r²SCAN run on InTlF4 (C2/c) finished: formation energy from the elements = -2.6 eV atom⁻¹